We ran r²SCAN+rVV10 on Tl2BaS2 [R-3m] and found that its electron effective mass is 0.54 electron masses.

When hafnium monosulfide (HfS) [P6$_3$/mmc] is calculated with HSE06, the formation energy is -1.5 eV per atom.

We ran r²SCAN+rVV10 with HSE06 band edges on a film of YCu$_5$(11$\bar{2}$1) on RbTbSe$_2$(10$\bar{1}$4) (remark: this method failed a lab check: a barrier's change between two metals on one substrate; 4f levels left out) and found that its electron barrier is 0.43 eV and its hole barrier is 2.11 eV.

When Hf$_4$TiC$_5$ [R$\bar{3}$m] is calculated with r²SCAN, the shear modulus is 191 GPa and the Young's modulus is 455 GPa.

We ran HSE06 on molybdenum(III) oxide (Mo$_2$O$_3$) [P6$_3$22] (temperature: 300) and found that its share of the heat-carrying phonons' scattering that is by four-phonon collisions in HSE06 at 300 K is 8 % and its free path beyond which half of the heat is carried at 300 K by the Boltzmann equation in HSE06 is 27.2 nm.

When K$_2$Au$_2$P$_2$Se$_6$ [C2/m] is calculated with r²SCAN+rVV10, the electrons per atom (filled shells, K 3p) is 6.0, the band centre from the valence band top (filled shells, K 3p) is -13.49 eV, the electrons per atom (filled shells, Au 5d) is 9.6, the band centre from the valence band top (filled shells, Au 5d) is -3.20 eV, the electrons per atom (filled shells, P 3p) is 3.0 and the electrons per atom (filled shells, Se 4p) is 4.5.

When Y$_2$Pt$_2$Ga [C2/c] is calculated with r²SCAN, the shear modulus is 38.4 GPa, the Young's modulus is 104 GPa, the Poisson ratio is 0.35, the density is 10.3 g/cm³, the hydrostatic bulk modulus is 114 GPa and the universal anisotropy index is 0.69.

When AgZn$_2$AlTe$_4$ [I$\bar{4}$2m] is calculated with HSE06, the bulk modulus is 47 GPa.